DFT results

1. In2TeSe (R3m), sheet, 1 layer: r²SCAN+D4 cleaving energy 0.20 J m-2
2. EuIr₂B₂ (Fddd): DFT-PBE formation energy -0.69 eV atom⁻¹